Computed values

HSE06 gives K3RbAg2Bi2 (space group Pm, No. 6) a volume per atom of 38 Å³/atom.
r²SCAN+rVV10 gives VO2F (space group Pbcm) a distance to the convex hull of 44 meV per atom, an atomisation energy per atom of 5.51 eV atom⁻¹ and a ρ of 3.03 g cm⁻³.
r²SCAN+rVV10 predicts that AuSbO2 (space group Cmcm, No. 63) has a ρ of 9.58 g cm⁻³, a formation energy ΔEcp relative to the most competing phases of 351 meV per atom, an atomisation energy per atom of 3.90 eV atom⁻¹ and a N(EF) of 0.20 per eV per atom.
r²SCAN+rVV10 gives CrPSe3S (space group C2/m) (at 300 K) a median velocity of phonons carrying heat along the worst-conducting direction of 1.3 km s⁻¹ and a median relaxation time τ of the heat carriers in the most thermally resistive direction of 42 ps.